Calculated properties

compound; space group; system; theory; remark; result
GaNi2Y; R-3m; -; HSE; -; "D(E) averaged from about 0.2 eV below to about 0.2 eV above EF 0.457 states/eV per atom; mean Fermi speed 6.648 10⁵ m/s"
Ta5Te2; I4/mmm; -; rev-vdW-DF2; -; "mass density 13.03 g cm⁻³; E_compound − E_competing phases 2 meV atom⁻¹; total DOS at the Fermi energy 0.69 per eV per atom"
ZrTe; Fm-3m; -; GGA-PBEsol; without LO-TO splitting; maximum zone-center phonon frequency (no LO-TO splitting) 164 1/cm
BeSeO3·H2O; P2_12_12_1; -; r²SCAN; -; maximum polar LO phonon wavenumber 3409 1/cm
KLiCdSe2; C2/m; -; DFT-LDA; -; calculated band gap Eg 1.40 eV
ordered SrTe0.25Se0.75; R-3m; -; optPBE-vdW; -; volume per atom 33.0 Å^3/atom
Fe2P-type Pd2Si(0001)/rhombohedral Bi2Te2Se(0001); -; -; r²SCAN+rVV10; -; shortest interatomic distance across the interface 2.72 Å
In2Te2Se; Cc; cobalt dopant on an indium site, Wyckoff position 4a (0.05, 0.26, 0.51); r²SCAN+rVV10 with HSE06 band edges; -; "unpaired electron count at charge 0 4; unpaired electron count at charge -1 3"